First-principles data

## Th-Hg compound ThHg2 (P6/mmm)
r2SCAN results
volume of the unit cell: 75.33 Å³
number of formula units Z: 1